Simulation summary

Formula & Symmetry & Theory & Result \\
\hline
ordered CaAs0.5P0.5 & R3m & r2SCAN+rVV10 & electron effective mass m_n* (density of states) 0.40 m_e; effective density of states for electrons at T = 300 K 6.4e+18 cm^-3; E_CB2 − E_CB1 1.37 eV; valence-band hole effective mass 0.58 m_e; hole DOS effective mass 0.89 m_e; effective DOS N_v (T = 300 K) 2.1e+19 cm^-3 \\
Li4BeBr6 & Cc & r2SCAN+rVV10 & electron effective mass m_n* (density of states) 0.41 m_e; effective density of states for electrons at T = 300 K 6.6e+18 cm^-3; E_CB2 − E_CB1 0.80 eV; valence-band hole effective mass 2.0 m_e; hole DOS effective mass 2.7 m_e; effective DOS N_v (T = 300 K) 1.1e+20 cm^-3 \\
LiAgZrSe3 & P21/m & r2SCAN meta-GGA & electron effective mass m_n* (density of states) 2.1 m_e; effective density of states for electrons at T = 300 K 7.5e+19 cm^-3; E_CB2 − E_CB1 0.17 eV; valence-band hole effective mass 0.70 m_e; hole DOS effective mass 1.8 m_e; effective DOS N_v (T = 300 K) 6.2e+19 cm^-3 \\
C11H15N3O4S & P-1 & r2SCAN+rVV10 & electron effective mass m_n* (density of states) 6.8 m_e; effective density of states for electrons at T = 300 K 4.4e+20 cm^-3; E_CB2 − E_CB1 0.06 eV; valence-band hole effective mass 6.3 m_e; hole DOS effective mass 6.0 m_e; effective DOS N_v (T = 300 K) 3.7e+20 cm^-3 \\
beryllium sulfide & P63mc & r2SCAN meta-GGA & electron effective mass m_n* (density of states) 1.1 m_e; effective density of states for electrons at T = 300 K 3e+19 cm^-3; E_CB2 − E_CB1 0.00 eV; valence-band hole effective mass 1.1 m_e; hole DOS effective mass 1.9 m_e; effective DOS N_v (T = 300 K) 6.5e+19 cm^-3 \\
C15H11ClO2 & P21 & r2SCAN+rVV10 & electron effective mass m_n* (density of states) 4.3 m_e; effective density of states for electrons at T = 300 K 2.3e+20 cm^-3; E_CB2 − E_CB1 0.04 eV; valence-band hole effective mass 7.9 m_e; hole DOS effective mass 8.7 m_e; effective DOS N_v (T = 300 K) 6.5e+20 cm^-3 \\
BaZnOSe & P63mc & r2SCAN meta-GGA & electron effective mass m_n* (density of states) 0.27 m_e; effective density of states for electrons at T = 300 K 3.5e+18 cm^-3; E_CB2 − E_CB1 0.16 eV; valence-band hole effective mass 1.1 m_e; hole DOS effective mass 1.9 m_e; effective DOS N_v (T = 300 K) 6.7e+19 cm^-3 \\
C30H24Cl6N4O8Zn2 & P-1 & r2SCAN+rVV10 & electron effective mass m_n* (density of states) 9.9 m_e; effective density of states for electrons at T = 300 K 7.8e+20 cm^-3; E_CB2 − E_CB1 0.95 eV; valence-band hole effective mass 40 m_e; hole DOS effective mass 12 m_e; effective DOS N_v (T = 300 K) 1e+21 cm^-3 \\
LiFeAs2O7 & C2 & r2SCAN+U & electron effective mass m_n* (density of states) 30 m_e; effective density of states for electrons at T = 300 K 4.2e+21 cm^-3; splitting between the lowest CB and the next like-spin CB 0.03 eV; valence-band hole effective mass 3.9 m_e; hole DOS effective mass 10 m_e; effective DOS N_v (T = 300 K) 8.5e+20 cm^-3 \\
AcAlRuO6 & P-31c & r2SCAN meta-GGA & electron effective mass m_n* (density of states) 4.8 m_e; effective density of states for electrons at T = 300 K 2.7e+20 cm^-3; splitting between the lowest CB and the next like-spin CB 0.00 eV; valence-band hole effective mass 7.6 m_e; hole DOS effective mass 9.2 m_e; effective DOS N_v (T = 300 K) 7e+20 cm^-3 \\
La2InRhO6 & P21/c & r2SCAN meta-GGA & electron effective mass m_n* (density of states) 2.9 m_e; effective density of states for electrons at T = 300 K 1.3e+20 cm^-3; E_CB2 − E_CB1 0.00 eV; valence-band hole effective mass 2.5 m_e; hole DOS effective mass 3.9 m_e; effective DOS N_v (T = 300 K) 1.9e+20 cm^-3 \\
Na3Dy3SnSe8 & R-3m & r2SCAN+rVV10 & electron effective mass m_n* (density of states) 0.26 m_e; effective density of states for electrons at T = 300 K 3.3e+18 cm^-3; E_CB2 − E_CB1 2.05 eV; valence-band hole effective mass 0.78 m_e; hole DOS effective mass 1.7 m_e; effective DOS N_v (T = 300 K) 5.6e+19 cm^-3 \\
CsAgCeCl6 & P-31c & r2SCAN+rVV10 & electron effective mass m_n* (density of states) 40 m_e; effective density of states for electrons at T = 300 K 6.2e+21 cm^-3; E_CB2 − E_CB1 0.00 eV; valence-band hole effective mass 26 m_e; hole DOS effective mass 17 m_e; effective DOS N_v (T = 300 K) 1.7e+21 cm^-3 \\
C17H13F4NO & P-1 & r2SCAN+rVV10 & electron effective mass m_n* (density of states) 13 m_e; effective density of states for electrons at T = 300 K 1.1e+21 cm^-3; E_CB2 − E_CB1 0.06 eV; valence-band hole effective mass 11 m_e; hole DOS effective mass 9.9 m_e; effective DOS N_v (T = 300 K) 7.8e+20 cm^-3 \\
LaAg2Cl5 & C2/c & r2SCAN+rVV10 & electron effective mass m_n* (density of states) 0.60 m_e; effective density of states for electrons at T = 300 K 1.2e+19 cm^-3; E_CB2 − E_CB1 0.11 eV; valence-band hole effective mass 3.3 m_e; hole DOS effective mass 3.2 m_e; effective DOS N_v (T = 300 K) 1.4e+20 cm^-3 \\
NaPb2BiSe4 & P2/m & r2SCAN+rVV10 & electron effective mass m_n* (density of states) 0.16 m_e; effective density of states for electrons at T = 300 K 1.5e+18 cm^-3; E_CB2 − E_CB1 0.49 eV; valence-band hole effective mass 0.75 m_e; hole DOS effective mass 1.4 m_e; effective DOS N_v (T = 300 K) 4.2e+19 cm^-3 \\